First-principles data

When TiRu$_{3}$Al$_{2}$ intermetallic (space group P-3m1) is calculated with PET-OMAD-S (machine-learned potential), the cell volume V is 80.80 Å³, the number of atoms in the cell is 6 and the volume per atom is 13.47 Å³.